## C13H9FN2O4 in P21
r²SCAN+rVV10 results
N 2p electron count per atom (filled states): 3.7
occupied N 2p band center relative to the valence band maximum: -5.66 eV
F 2p electron count per atom (filled states): 5.3
occupied F 2p band center relative to the valence band maximum: -5.02 eV

## BiRhBa3 in Pm-3m
r²SCAN+rVV10 results
Bi 6p electron count per atom (filled states): 4.7
occupied Bi 6p band centre relative to EF: -1.41 eV